Calculations on Cd4S3Se [P-43m] with DFT-PBE yield a volume of the conventional unit cell of 215.9 Å³ and a number of formula units Z of 1.

With revM06, we obtain for SrGeN2 [I-42d, No. 122] a volume of the conventional unit cell of 228.4 Å³ and a number of formula units Z of 4.

Calculations on Li3Ru [P63/mmc, No. 194] with MACE-MPA-0 (machine-learned potential) yield a volume of the conventional unit cell of 114.3 Å³, a number of atoms in the cell of 8 and a volume per atom of 14.29 Å³.

With DFT (r2SCAN), we obtain for Li2Sc2PaSe6 [C2/m] a volume of the conventional unit cell (22 atoms) of 526.9 Å³ and a volume per atom of 23.95 Å³.

With r2SCAN+rVV10, we obtain for SO2Cl2 [Fdd2, No. 43] a volume of the conventional unit cell (40 atoms) of 828.0 Å³.

Calculations on PbSn2S6 [P-31m, No. 162] with HSE06+D3 yield a volume of the conventional unit cell (Z = 1) of 199.4 Å³.

Calculations on NbTi2Mo3 [Amm2, No. 38] with PET-OMAD-S (machine-learned potential) yield a volume of the conventional unit cell (Z = 2) of 188.3 Å³.

With r2SCAN+rVV10, we obtain for diamond cubic Si a volume of the conventional unit cell (8 atoms) of 160.6 Å³.

Calculations on Ba2Al3Ag [R-3m, No. 166] with rev-vdW-DF2 yield a volume of the conventional unit cell (hexagonal axes) of 470.1 Å³ and a number of atoms in the cell of 18.

Calculations on Rb2IF [P4/nmm] with r2SCAN+rVV10 yield a volume of the conventional unit cell of 276.7 Å³ and a number of formula units Z of 2.

Calculations on AsHBr2 [P21, No. 4] with r2SCAN+D4 yield a volume of the conventional unit cell (8 atoms) of 196.3 Å³ and a volume per atom of 24.54 Å³.

With DFT (r2SCAN), we obtain for ScFe4Co3 [P4/mmm] a volume of the conventional unit cell (Z = 1) of 101.4 Å³.

Calculations on Ti2Ni3 [Cmcm] with SG4 yield a volume of the conventional unit cell of 249.0 Å³ and a number of atoms in the cell of 20.

With SevenNet-0+D3(BJ) (machine-learned potential), we obtain for H2CdO2 [Cm] a volume of the conventional unit cell of 200.8 Å³ and a number of formula units Z of 4.

With r2SCAN+rVV10, we obtain for PtSiS3 [C2/m, No. 12] a volume of the conventional unit cell of 417.0 Å³ and a number of atoms in the cell of 20.

With DFT-PBEsol, we obtain for SbInO3 [Cm, No. 8] (remark: doubtful: it relaxed to a cell whose proportions differ from the given one's by over 8%) a volume of the conventional unit cell of 157.0 Å³, a number of formula units Z of 2 and a volume per atom of 15.70 Å³.